Calculated properties

With HSE06, we obtain for K2TbIO6 (Fm-3m) (remark: 4f levels left out) a calculated E_gap of 4.24 eV.